At the r²SCAN+U level, CdFe<sub>2</sub>O<sub>4</sub> spinel ferrite shows a cell volume (56 atoms) of 665.8 Å³. At the PBEsol level, CsCaBr3 [P63/mmc] shows a volume of the unit cell (Z = 2) of 363.1 Å³ and a volume per atom of 36.31 Å³. At the r²SCAN level, Mg<sub>2</sub>ZnTe<sub>3</sub> [Cc] shows a unit cell volume (24 atoms) of 768.0 Å³ and a volume per atom of 32.00 Å³. According to PBE+D3(BJ), CaPb<sub>3</sub>I<sub>8</sub> [P-3m1] has a cell volume V (Z = 1) of 495.7 Å³. At the r²SCAN+U level, SrCoCmSbO<sub>6</sub> [Cm] shows a conventional cell volume (20 atoms) of 252.8 Å³ and a volume per atom of 12.64 Å³. At the PBEsol level, SrB6 [Pm-3m] shows a unit cell volume of 72.64 Å³ and a number of formula units Z of 1. At the r²SCAN level, AuAgF<sub>6</sub> [P312] shows a unit cell volume of 117.4 Å³, a number of atoms in the cell of 8 and a volume per atom of 14.68 Å³. According to r²SCAN, Cs2ReO2F4 [C2/m] has a conventional cell volume of 341.1 Å³ and a number of formula units Z of 2. According to rVV10, CaAl2Si2O7(OH)2·H2O [Cmcm] has a unit-cell volume of 694.6 Å³, a number of formula units Z of 4 and a volume per atom of 9.140 Å³. According to PET-MAD-S 1.6 (machine-learned potential), AuCuSnIn [P3m1] has a unit-cell volume (Z = 1) of 81.89 Å³. At the CHGNet 0.3.0 (machine-learned potential) level, hcp Ni shows a volume of the conventional unit cell (2 atoms) of 21.47 Å³. According to WC, Ba<sub>2</sub>NiAgN [P4/mmm] has a unit cell volume (Z = 1) of 115.4 Å³. At the BLYP level, Ba2TiSnO6 [P4/mmm] shows a unit cell volume (Z = 1) of 145.4 Å³. According to r²SCAN, Ca<sub>3</sub>GeSi<sub>2</sub>O<sub>9</sub> [P-1] has a unit cell volume of 408.9 Å³ and a number of atoms in the cell of 30. At the PBEsol level, RbBa<sub>4</sub>Sb<sub>3</sub>O [I4/mcm] shows a conventional cell volume (Z = 4) of 1305 Å³ and a volume per atom of 36.25 Å³. According to r²SCAN+rVV10, B<sub>2</sub>AsN [P-4m2] has a unit cell volume (4 atoms) of 37.99 Å³ and a volume per atom of 9.497 Å³. According to MACE-MPA-0 (machine-learned potential), NbMo<sub>3</sub> [Immm] has a unit-cell volume (8 atoms) of 130.3 Å³. According to r²SCAN+rVV10, ZnAl<sub>2</sub>Si [P4/mmm] has a cell volume of 60.44 Å³ and a number of formula units Z of 1. At the PET-OMat-S (machine-learned potential) level, Nb<sub>2</sub>SnC MAX phase shows a unit cell volume (Z = 2) of 128.7 Å³. According to r²SCAN, Y<sub>3</sub>ScAl<sub>4</sub> [Im-3m] has a unit-cell volume of 357.9 Å³ and a number of formula units Z of 2. At the HSEsol level, KNaS [Pnma] shows a unit cell volume (Z = 4) of 292.2 Å³ and a volume per atom of 24.35 Å³. At the HSE06 level, Zr<sub>2</sub>RuIn [P4/mmm] shows a cell volume V of 79.14 Å³, a number of formula units Z of 1 and a volume per atom of 19.79 Å³. At the LDA level, SiGe5Sb8 [Pm] shows a unit-cell volume of 408.5 Å³ and a number of formula units Z of 1. At the PBEsol level, Nb<sub>3</sub>Ti<sub>2</sub>Si<sub>3</sub> [P6<sub>3</sub>/mcm] shows a volume of the unit cell of 245.0 Å³, a number of atoms in the cell of 16 and a volume per atom of 15.32 Å³.